crystal & symmetry & method & result \\
\hline
Cs3RbNp2Se6 & C2/m & r2SCAN+rVV10 & magnetic moment 0.00 μB per formula unit \\
BaNiCrF7 & C2 & r²SCAN & net moment 0.00 μB/formula unit \\